First-principles data

formula; space group; theory; remark; magnetic moment [μB/formula unit]
Rb2K3OsO6; C2/m, no. 12; r²SCAN; -; 0.00
BaSrZnMoO6; F-43m; PBEsol; -; 0.00
SF2; P21, no. 4; r²SCAN+D4; -; 0.00
LuCoMnO4; R3m, no. 160; PBE; another spin order may be lower; 6.89
MgLa2MoO6; R-3, no. 148; mBEEF; another spin order may be lower; 2.0
ZnGaAsTe; Pmn21, no. 31; r²SCAN+rVV10; -; 0.00
VI2; Pnma, no. 62; r²SCAN+rVV10; -; 3.0
HfO2; P42/nmc, no. 137; r²SCAN; -; 0.00
Ti3PtN; Cmcm, no. 63; r²SCAN+rVV10; -; 0.00
HfRuSb; P-62m, no. 189; r²SCAN; -; 0.00
RhPSe; Pbca, no. 61; r²SCAN; -; 0.00
La2AgIn3; P3m1; r²SCAN; -; 0.00
Na2Ti2Sb2O; I4/mmm, no. 139; r²SCAN; other calculations of this phase find no net moment; 1.49
Ba2LaFe3O8; P4/mmm, no. 123; r²SCAN+U; -; 0.00
Mn4Pt2ZnCu; C222; PBEsol; -; 0.14
CeAs5; P21/m, no. 11; PBEsol+SOC; -; 0.41